1. Pnnm InS(100)/P6₃/mmc InSe(0001) heterostructure: r2SCAN+rVV10 with HSE06 band edges valence offset (film less substrate) -1.65 eV, conduction offset (film less substrate) -0.885 eV
2. ScNb₂Zn (P4/mmm, no. 123): HSE06 calculated band gap 0.00 eV
3. Hf2PtSe2S2Te2 (Cm): rVV10 energy of formation -0.89 eV per atom
4. Ba₈Al₁₀O₅(BO₃)₁₂ (P1̄, no. 2): r2SCAN shear modulus 37.2 GPa, Young's modulus 95.4 GPa, Poisson ratio 0.28, density 3.85 g/cm³, hydrostatic bulk modulus 72.3 GPa, universal anisotropy index 0.69
5. Sc₃GaTe₆ (Cmc2₁, no. 36), point defect V(Te), 8b site (0.16, 0.04, 0.3): DD-RSH-CAM (remark: further charges may be stable) transition level above valence band (+2/+1) 0.94 eV, transition level below conduction band (+2/+1) 0.11 eV, transition level above valence band (+1/0) 1.02 eV, transition level below conduction band (+1/0) 0.03 eV
6. Fm3̄m Au(111)/P3̄m1 ThCu₂P₂(0001): r2SCAN+rVV10 with HSE06 band edges (remark: this method failed a lab check: a barrier's change between two metals on one substrate) electron barrier 0.0128 eV, hole barrier 0.336 eV
7. CaAuAl3 (I4mm): r2SCAN (remark: metallic, and in good metals electrons carry most of the heat) bulk over shear modulus 2.07, longitudinal sound speed 4.99 km/s, transverse sound speed 2.71 km/s, mean sound speed 3.02 km/s, Debye temperature 330 K, minimum lattice thermal conductivity 0.78 W/(m K)
8. CaC (C2/m): r2SCAN+rVV10 energy of formation -0.12 eV per atom
9. NaLaCoWO₆ (P2₁, no. 4): r2SCAN+U distance to the next valence band of its spin 0.00 eV
10. Sr2AlNbO6 (Fm-3m), Si on Al's site: r2SCAN with HSE06 band edges (remark: further charges may be stable) emission width at 300 K (hole capture at charge 0) 0.65 eV
11. sulvanite-type copper niobium sulfide, point defect P(S), in the growth regime where the defect forms most readily: r2SCAN with HSE06 band edges (remark: further charges may be stable) formation energy with Fermi level in mid gap 1.14 eV
12. SrPdZn2 (R3m): r2SCAN absorption of a small sphere in water (400 to 700 nm) 38 μm²/μm³, absorption of a small sphere in water (700 to 1350 nm) 5.0 μm²/μm³